Simulation summary

Pd-site Au (Au_{Pd}) (next to 3 Cd and 6 La) in trigonal LaPdCd (P31m) (1 in every 9 substituted) was studied in MS-PBEl, where its density of states within about 0.4 eV of the Fermi level equals 0.699 states/eV per atom.
Within r2SCAN, tetragonal TaNbWZn (I4/mmm) is found to have a density of states within about 0.4 eV of the Fermi level of 0.475 states/eV per atom, a highest zone-centre vibration of the computed cell of 235.2 cm⁻¹ and an energy of mixing from Nb2WZn and Ta2WZn in the P4/mmm structure of 0.600 meV/atom.
Within PBEsol, Ir substituting for Al in B20 PtAl (P213) (1 in 32) is found to have a density of states within about 0.4 eV of the Fermi level of 0.272 states/eV per atom.
Within r2SCAN, monoclinic NiCu3Ag (Cm) is found to have a density of states within about 0.4 eV of the Fermi level of 0.488 states/eV per atom, a highest zone-centre vibration of the computed cell of 228.4 cm⁻¹ and an energy of mixing from NiCu4 and NiAg4 in the I4/m structure of 69.45 meV/atom.
orthorhombic In6PSb5 (Pmmm) was studied in LDA (VWN), where its density of states within about 0.4 eV of the Fermi level equals 0.533 states/eV per atom.
Within HSE06, monoclinic ScHf2ZrN4 (P2/m) is found to have a density of states within about 0.4 eV of the Fermi level of 0.243 states/eV per atom.
orthorhombic Ba2MnS4 (Fmmm) was studied in PBEsol (remark: not the ground state), where its density of states within about 0.4 eV of the Fermi level equals 0.567 states/eV per atom and its largest spin moment on one atom equals 2.776 μB.
Within r2SCAN+SOC, a neutral vacant Ba site (Vac_{Ba}) (next to 3 I, 1 Pd and 2 Se) in monoclinic Ba4PdSeI2 (P2/m) (supercell size: 32 atoms) is found to have a density of states within about 0.4 eV of the Fermi level of 0.580 states/eV per atom.